Simulation summary

[r2SCAN+rVV10] Ag1 Cs1 Mg1 Te2 (No. 119): bulk over shear modulus = 1.83, longitudinal sound speed = 2.85 km/s, transverse sound speed = 1.60 km/s, mean sound speed = 1.79 km/s, Debye temperature = 166 K, minimum lattice thermal conductivity = 0.33 W/(m K)
[DFT (PBEsol)] Ba4Zn3AgGe4 (I-42m): formation energy = -0.48 eV/atom
[OFR2] Mo2W5 (R-3m), on the lattice of Ti2W5: density of states within about 0.2 eV of the Fermi level = 0.479 states/eV per atom
[r2SCAN+rVV10] BaYCl5 (C2/c): formation energy = -2.76 eV/atom
[r2SCAN meta-GGA] ordered LaPt2Sb1.5As0.5 (No. 115): interband ε2 (3 eV) = 11, interband ε2 (5 eV) = 7.9
[r2SCAN meta-GGA] Al5 Ni3 Pt2 (No. 123), (101) surface, 5.8 Å thick: mean distance to the nearest neighbour = 2.426 Å, distance between the film's outermost nuclei = 5.526 Å, shortest distance between two atoms = 2.369 Å
[r2SCAN meta-GGA] Al2 O9 Sr3 Ta1 (No. 164) (remark: metallic, and in good metals electrons carry most of the heat): bulk over shear modulus = 1.65, longitudinal sound speed = 7.27 km/s, transverse sound speed = 4.20 km/s, mean sound speed = 4.67 km/s, Debye temperature = 615 K, minimum lattice thermal conductivity = 1.7 W/(m K)
[HSE06 hybrid DFT] cerussite (PbCO3) (No. 62), F(O) center, Wyckoff 8d, x = 0.09, y = 0.04, z = 0.82: transition level above valence band (+1/-1) = 3.37 eV, transition level below conduction band (+1/-1) = 1.26 eV
[r2SCAN meta-GGA] Cu1 N1 S1 Zr1 (No. 31): magnetic moment = 0.00 μB/atom
[RPBE] Pd1 Rh7 Te1 Zn6 (No. 25), (001) surface: adsorption energy of H by RPBE = -0.48 eV
[optB86b-vdW] low-temperature GeS2 (No. 43): calculated band gap = 2.20 eV [lab value: GeS2 (amorphous): optical gap = 3.2 eV (298 K, approximate)]
[r2SCAN+rVV10] Nb3Br8 (R-3m): bulk modulus = 32 GPa